orthorhombic ordered Sc0.4Ga0.6N [Imm2]
functional: r2SCAN
lowest optical phonon at the zone centre (negative if imaginary): 119.2 cm⁻¹

monoclinic InAlSeS2 [Cc], wavelength: 193, thickness: 2000, diameter: 80, bias: 5, gap: HSE06, bands: semilocal, electron mobility: 200
functional: a photodiode's simulation (drift-diffusion from r²SCAN and HSE06, with an input set by hand)
remark: with an input set by hand
photodiode bandwidth: 7.90 GHz
quantum efficiency at 193 nm: 100 %
bandwidth-efficiency product: 7.90 GHz
saturation current density: 487.3 A/cm²

monoclinic V-Mo compound V9Mo [C2/m]
functional: r2SCAN
remark: metallic, and in good metals electrons carry most of the heat
Debye temperature: 396 K
minimum lattice thermal conductivity: 1.1 W/(m K)

Y8P3S4 [C2/m]
functional: r2SCAN
volume: 23.0 Å³ per atom